Al2AuCuO4 (P-6m2)
functional: r²SCAN
remark: signs depend on the cell's orientation
piezoelectric stress coefficient (e22): -0.05 C/m²

CuY4TeSe2 (P2/m)
functional: r²SCAN+rVV10
unscreened plasma energy of free electrons: 2.92 eV
least unscreened plasma energy over polarisations: 2.48 eV
lowest plasmon: 15.54 eV
plasmonic quality −ε1/ε2 at 633 nm: 0.06
sunlight absorbed by an opaque piece: 54 %
daylight through a 10 nm film: 56 %

β-hafnium nitride chloride
functional: r²SCAN+rVV10
mean Bader charge (Hf): 2.44 e
mean Bader charge (N): -1.73 e
mean Bader charge (Cl): -0.71 e

Pt4NiLa7 (Cm)
functional: r²SCAN
electrons per atom (filled shells, Pt 5d): 8.9
band centre from the Fermi level (filled shells, Pt 5d): -3.70 eV